DFT results

* NaMo$_{3}$Tc$_{3}$Te$_{6}$Se$_{2}$ (R3), carriers: holes, per-atom: 0.1: r2SCAN meta-GGA superconducting temperature with 0.1 holes per atom in r2SCAN 24.1 K, superconducting temperature by anisotropic theory with 0.1 holes per atom in r2SCAN 23.5 K, electron-phonon coupling λ with 0.1 holes per atom in r2SCAN 2.09, logarithmic mean energy of the phonons that couple with 0.1 holes per atom in r2SCAN 11.2 meV
* Li$_{2}$Sn$_{2}$Te$_{3}$ (R$\bar{3}$m), carriers: holes, per-atom: 0.1: r2SCAN meta-GGA superconducting temperature with 0.1 holes per atom in r2SCAN 6.9 K, superconducting temperature by anisotropic theory with 0.1 holes per atom in r2SCAN 7.4 K, electron-phonon coupling λ with 0.1 holes per atom in r2SCAN 1.14, logarithmic mean energy of the phonons that couple with 0.1 holes per atom in r2SCAN 7.0 meV